Calculations on Nb3VC2N2 (Pmm2) with PET-OMat-S (machine-learned potential) yield a unit cell volume (Z = 1) of 86.70 Å³.

Calculations on Cd2CaCs2Se4 (#12) with BEEF-vdW yield a unit cell volume (Z = 2) of 615.2 Å³.

Calculations on ordered Zr2Al0.5In0.5 (#38) with DFT-PBEsol yield a unit cell volume of 249.7 Å³ and a number of atoms in the cell of 12.

Calculations on In2CuCa8 (#12) with DFT (r2SCAN) yield a unit cell volume (Z = 2) of 711.0 Å³ and a volume per atom of 32.32 Å³.